(100)-oriented ScFeSi surface (P4/nmm, tetragonal), slab thickness = 9.7 Å
functional: HSE12s
N(E) within ~0.2 eV of E$_F$: 0.350 states/eV per atom
spin polarization near E$_F$: 32.75 %
highest spin moment of any atom: 2.802 μB

Ca4PtAg (P4/mmm)
functional: r2SCAN
ΔE$_f$: -0.46 eV per atom

Mg$_2$ScWS$_5$O (P1, triclinic)
functional: HSE06
computed energy band gap: 0.00 eV

NbMoSe3Te (P3m1)
functional: r2SCAN+D3(BJ)
lowest Γ-point phonon frequency excluding acoustic modes (imaginary reported as negative): 23.47 1/cm

Tl2C2O4 (P21/c)
functional: r2SCAN
energy above the ground-state hull: 43 meV atom⁻¹
crystal binding energy relative to isolated atoms: 4.98 eV per atom
density ρ: 6.40 g/cc
E$_{form}$ (SOC): -1.089 eV per atom

orthorhombic PdS2 (Pbca), P on S's site, in the growth that favours it most
functional: r2SCAN+rVV10 with HSE06 band edges
defect formation energy ΔH$_D$,q (q = 0, E$_F$ = E$_V$): 1.33 eV
defect formation energy ΔH$_D$,q (q = -1, E$_F$ = E$_V$): 1.39 eV

BaLaAgTeS$_2$ (Cmcm, orthorhombic)
functional: r2SCAN+rVV10
VB1–VB2 splitting: 0.14 eV

Ni$_2$Rh$_6$Zn (C2/c, monoclinic)
functional: r2SCAN
volume magnetization μ$_{0M}$: 0.45 T
electron spin polarisation at ε$_F$: -5 %

KSrSi$_2$O$_6$ (Fm$\bar{3}$m, cubic)
functional: r2SCAN
remark: the magnetic order is undecided
magnetic moment: 0.00 μ_B/atom

V2GaC (R-3m)
functional: r2SCAN
magnetic moment: 0.00 μ_B/atom

K$_2$HgF$_5$ (C2/c, monoclinic)
functional: r2SCAN
K-site V$_{zz}$: -1.41 ×10²¹ V/m²
EFG asymmetry parameter η at the K site: 0.98
absolute value of the nuclear quadrupole coupling constant of potassium: 2.05 MHz
highest-frequency K NQR line: 1.18 MHz

YNi$_5$Si$_2$ (Immm, orthorhombic), He interstitial
functional: r2SCAN
net cell magnetic moment change ΔM for one added He atom: 0.00 μB

KNaOsCl6 (P312)
functional: r2SCAN+rVV10
electron effective mass m$_n$* (density of states): 9.9 mₑ
effective conduction band density of states (300 K): 7.8e+20 cm^-3
splitting between the lowest CB and the next like-spin CB: 0.00 eV
hole effective mass: 16 mₑ
m$_h$* (DOS): 12 mₑ
N$_V$ (300 K): 1e+21 cm^-3

Mg$_{14}$HfSb (Amm2, orthorhombic)
functional: r2SCAN
Hf-site V$_{zz}$: 9.45 ×10²¹ V/m²
EFG asymmetry parameter η at the Hf site: 0.24
absolute value of the nuclear quadrupole coupling constant of hafnium: 770 MHz
highest-frequency Hf NQR line: 164 MHz
Sb-site V$_{zz}$: -13.6 ×10²¹ V/m²
EFG asymmetry parameter η at the Sb site: 0.67

A15 V3Au (Pm-3n), neutral Au vacancy, Au-rich
functional: r2SCAN
remark: ends as V on Au's site beside a vacancy of V
defect formation energy (no ionic relaxation): 3.71 eV
total magnetic moment change ΔM: 1.3 μB

V2WMo (P4/mmm)
functional: r2SCAN
interband imaginary permittivity ε″ at 0.5 eV: 45
interband imaginary permittivity ε″ at 0.75 eV: 31
interband imaginary permittivity ε″ at 1 eV: 28
interband imaginary permittivity ε″ at 1.25 eV: 26
interband imaginary permittivity ε″ at 1.5 eV: 27
interband imaginary permittivity ε″ at 2 eV: 26

WMoO$_6$ (R3m, rhombohedral)
functional: r2SCAN
W-site V$_{zz}$: 14.1 ×10²¹ V/m²
EFG asymmetry parameter η at the W site: 0.00
Mo-site V$_{zz}$: 4.56 ×10²¹ V/m²
EFG asymmetry parameter η at the Mo site: 0.00
absolute value of the nuclear quadrupole coupling constant of molybdenum: 2.42 MHz
highest-frequency Mo NQR line: 0.727 MHz

Ag$_4$TeSe (C2/c, monoclinic)
functional: r2SCAN
interband imaginary permittivity ε″ at 0.5 eV: 6.8
interband imaginary permittivity ε″ at 0.75 eV: 5.3
interband imaginary permittivity ε″ at 1 eV: 6.5
interband imaginary permittivity ε″ at 1.25 eV: 7.2
interband imaginary permittivity ε″ at 1.5 eV: 7.6
interband imaginary permittivity ε″ at 2 eV: 9.5

TaNi$_7$ (C2/m, monoclinic)
functional: r2SCAN
volume per atom: 11.3 Å3/atom

MgCoSn$_4$ (P4/mmm, tetragonal)
functional: r2SCAN
resistivity–mean free path product along the worst axis: 20.1 ×10⁻¹⁶ Ω m²

Ba$_4$Sn$_3$O$_{10}$ (I4/mmm, tetragonal), Sn vacancy, Wyckoff position 2a (0, 0, 0)
functional: r2SCAN with HSE06 band edges
relaxation energy E$_{rel}$ (hole capture, initial charge -1): 0.68 eV

GaAl$_3$N$_3$P (Cm, monoclinic)
functional: PET-MAD-S 1.6 (machine-learned potential)
compression modulus: 156 GPa

(110)-oriented Ti$_2$WCu surface (P4/mmm, tetragonal), slab thickness = 6.7 Å
functional: PBEsol
surface energy γ: 2.39 J/m2

BaMg4Si2 (P42/mnm), (211) surface
functional: r2SCAN
surface energy γ: 0.74 J/m2